r2SCAN meta-GGA predicts that ScHf2Ti3N6 (space group C2/m) has a V/N of 10.5 Å³/atom.
r2SCAN meta-GGA predicts that U3Si (space group I4/mcm) has a saturation magnetisation μ_0M_s of 0.25 T and a spin polarization at EF of 32 %.
r2SCAN meta-GGA predicts that Sc3SiC (space group P4/mbm) has a modulus of rigidity (G) of 88.2 GPa, an E-modulus of 210 GPa, a Poisson ratio (ν) of 0.19, a mass density of 3.37 g/cc, a B of 114 GPa and an AU of 0.05.
r²SCAN + spin-orbit coupling gives Ti2CoNi (space group P4/mmm) an orbital magnetic moment of cobalt with spins along the b axis of 0.042 μB, an orbital moment per Ti atom (M ∥ a) of 0.003 μB and an orbital moment per Co atom (M ∥ a) of 0.042 μB.